compound; symmetry; theory; result
NiPtScY; F-43m; r2SCAN; "unit cell volume 296.5 Å³; number of atoms in the cell 16"
MoNb3CrN5; Imm2; r2SCAN; unit cell volume (Z = 2) 205.8 Å³
Mg2AgHg3; R-3m; HSE06; "unit cell volume (hexagonal axes) 394.4 Å³; number of formula units Z 3"
Li2O; Fm-3m; rigid-ion Morse (force field); "unit cell volume (Z = 4) 98.82 Å³; volume per atom 8.235 Å³"
Ba2GaSn2; Cmc21; r2SCAN; "unit cell volume 744.1 Å³; number of atoms in the cell 20"
Ba3CaTe3Se; Amm2; PET-MAD-S 1.6 (machine-learned potential); "unit cell volume (16 atoms) 625.0 Å³; volume per atom 39.06 Å³"
graphite (C); P63/mmc; r2SCAN+D4; "unit cell volume 35.20 Å³; number of atoms in the cell 4"
Ba3Zn2P4; C2/m; N12; "unit cell volume 443.8 Å³; number of atoms in the cell 18; volume per atom 24.66 Å³"